{"formula": "InPd₁₂Sn₃", "sg": "P4/mmm, no. 123", "xc": "r²SCAN", "density of states at the Fermi level [per eV per atom]": 0.50}
{"formula": "Mn₃O₈Ta₂", "sg": "I4₁/a, no. 88", "case": "on the r2SCAN+U structure", "xc": "HSE", "calculated bandgap [eV]": 3.85}
{"formula": "GeLi₂S₄Sr", "sg": "I4̄2m, no. 121", "case": "Na replacing Sr", "xc": "r²SCAN with HSE06 band edges", "unpaired-spin count for q = +1": 0.00, "unpaired-spin count for q = 0": 1, "unpaired-spin count for q = -1": 0.00}
{"formula": "beta-titanium(III) chloride", "xc": "r²SCAN+U+rVV10", "electron density-of-states effective mass [m0]": 20, "effective conduction band density of states (300 K) [per cm³]": 2.3e+21, "ΔE to next CB (same spin) [eV]": 0.00, "m_h [m0]": 2.5, "m_h* (DOS) [m0]": 9.1, "VB effective density of states at 300 K [per cm³]": 6.9e+20}
{"formula": "Bi₁₄O₃₆Se₅", "sg": "C2, no. 5", "case": "holes", "xc": "r²SCAN + spin-orbit coupling", "remark": "The holes are so heavy that they may hop rather than move in bands, which the calculation assumes", "900 K Seebeck coefficient when doped to 1e+18 carriers per cubic centimeter [μV/K]": 784, "900 K Seebeck coefficient when doped to 1e+19 carriers per cubic centimeter [μV/K]": 586, "900 K Seebeck coefficient when doped to 1e+20 carriers per cubic centimeter [μV/K]": 388, "900 K Seebeck coefficient when doped to 1e+21 carriers per cubic centimeter [μV/K]": 195}
{"formula": "F₈HfPd₂", "sg": "C2/m, no. 12", "xc": "r²SCAN shifted to the HSE06 gap", "refractive index for 589 nm light polarised parallel to the b-axis": 1.65, "refractive index at 589 nm for light polarized almost perpendicular to the bc plane": 1.66, "RI at 589 nm (4° from the c axis)": 1.92}
{"formula": "CaSr₅Te₆", "sg": "C2/m, no. 12", "case": "electrons as charge carriers", "xc": "HSE06 + spin-orbit coupling", "300 K Seebeck coefficient when doped to 1e+18 carriers per cubic centimeter [μV/K]": -478, "300 K Seebeck coefficient when doped to 1e+19 carriers per cubic centimeter [μV/K]": -283, "300 K Seebeck coefficient when doped to 1e+20 carriers per cubic centimeter [μV/K]": -113, "300 K Seebeck coefficient when doped to 1e+21 carriers per cubic centimeter [μV/K]": -24}
{"formula": "ordered CaZr₀.₅Ti₀.₅SiO₅", "sg": "P1̄, no. 2", "xc": "r²SCAN", "constant-volume specific heat capacity at 298 K [J/g·K]": 0.645}
{"formula": "diiron silicide", "sg": "P3̄m1, no. 164", "xc": "r²SCAN", "pressure dependence ∂ν_i/∂P of the highest-frequency vibration [cm-1/GPa]": 2.8, "Grüneisen constant of the highest-frequency vibration": 1.75, "lowest mode Grüneisen parameter γ_i, excluding modes below 50 cm-1": 1.38, "bulk modulus B [GPa]": 240}
{"formula": "CsGe₉K₃", "sg": "I4mm, no. 107", "xc": "r²SCAN", "incompressibility [GPa]": 14}
{"formula": "NbS on AlN(0001)", "xc": "r²SCAN", "interface energy E_int [J m⁻²]": 1.24}
{"formula": "film of orthorhombic Na₃AgO₂(001) on cubic silicon(100)", "xc": "r²SCAN+rVV10", "work of separation (WoS) [J m⁻²]": 1.83, "shortest nearest-neighbour distance across the interface [Å]": 1.64, "interface dipole barrier [eV]": -3.32}
{"formula": "NiO₁₀P₂V₂", "sg": "P2₁/c, no. 14", "case": "at 300 K", "xc": "r²SCAN+U", "a-axis lattice thermal conductivity of a single 100 nm grain [W/m·K]": 4.8, "b-axis lattice thermal conductivity of a single 100 nm grain [W/m·K]": 3.9, "κ_L along c in a single 100 nm grain [W/m·K]": 3.2}
{"formula": "CrLaN₄Y", "sg": "P2₁/m, no. 11", "xc": "r²SCAN", "distance to the convex hull [meV per atom]": 44, "cohesive energy per atom [eV/atom]": 5.70, "density ρ [g/cm^3]": 5.52}
{"formula": "Al₄LaRh", "sg": "Cmcm, no. 63", "xc": "r²SCAN", "R at λ = 450 nm [%]": 52, "R at λ = 550 nm [%]": 58, "R at λ = 633 nm [%]": 59, "R at λ = 650 nm [%]": 59}
{"formula": "AlTb₂", "sg": "Pnma, no. 62", "xc": "r²SCAN", "position of the reflectivity dip [nm]": 450, "R at the reflectance dip [%]": 48}